CaZn7O8 (space group P3m1) by DFT (r2SCAN) => shear elastic modulus 35.6 GPa, modulus of elasticity 98.2 GPa, transverse contraction ratio 0.38, volumetric mass density 5.24 g/cm3, B 136 GPa, universal anisotropy index (5G_V/GR + KV/KR − 6) 0.04
Ba2GeTe2F2 (space group P-4m2) by r2SCAN and r2SCAN+rVV10 => highest polar LO phonon frequency 322 cm-1
NbCuSn(0 0 1) slab (space group Pnma), 11.8 Å thick layer by DFT (r2SCAN) => density of electronic states g(E) within roughly 0.2 eV on either side of the Fermi level 0.475 states/eV per atom
ScPt6Sn (space group P4/mmm) by DFT (r2SCAN) => shear elastic modulus 79 GPa, modulus of elasticity 211 GPa